DFT results

Q: What does r2SCAN meta-GGA give for SnCSi₆ in P-42m?
A: The unit cell volume (8 atoms) is 149.3 Å³.